Calculated properties

formula	symmetry	method	remark	result
amorphous As20Te80	-	r2SCAN+rVV10	a learned potential made the glass; this method failed its lab check; its conductivities tend to be low	Allen-Feldman thermal conductivity at 300 K 0.139 W/(m K); thermal diffusivity at 300 K 0.118 mm²/s
PtAu2In2Bi2	C2/m	r2SCAN+rVV10	-	nearest neighbours (Au–In) 2.75 Å; nearest neighbours (Pt–In) 2.75 Å; nearest neighbours (Pt–Bi) 2.78 Å